Simulation summary

[r2SCAN+rVV10] thallium hexachlorostannate [#225]: electrons per atom (filled shells, Tl 6s) = 2.0, band centre from the valence band top (filled shells, Tl 6s) = -2.46 eV, electrons per atom (filled shells, Tl 6p) = 0.7, electrons per atom (filled shells, Sn 5s) = 1.0, band centre from the valence band top (filled shells, Sn 5s) = -7.72 eV, electrons per atom (filled shells, Sn 5p) = 1.8
[r2SCAN meta-GGA] CaLaAuSi3 [#69]: electrons per atom (filled shells, Si 3p) = 3.1, band centre from the Fermi level (filled shells, Si 3p) = -3.50 eV
[r2SCAN meta-GGA] Sr2RuAlO6 [#225] (remark: not the ground state): lowest optical phonon at the zone centre (negative if imaginary) = 14.41 cm⁻¹
[HSE06+SOC] cesium metazirconate [#63], electron transport: highest power factor over relaxation time (with a coefficient of at least 100 microvolt per K, 300 K) = 8.2 ×10¹⁰ W/(m K² s)